Computed values

Calculations on MgHgTe2 [I-42d] (temperature: 600, bands: hse06, carriers: holes, doping: 19) with strained cells' stresses (r2SCAN) yield a P-wave modulus (AMSET input) of 56 GPa. Calculations on Cu2CdSiTe2S2 [Fmm2] with strained cells' stresses (r2SCAN+rVV10) yield a P-wave modulus (AMSET input) of 99 GPa. With strained cells' stresses (r2SCAN), we obtain for ZrCuSiAs-type LaZnAsO a P-wave modulus (AMSET input) of 132 GPa. Calculations on BiAuSe [Pca21] with strained cells' stresses (r2SCAN+D4) yield a P-wave modulus (AMSET input) of 50 GPa.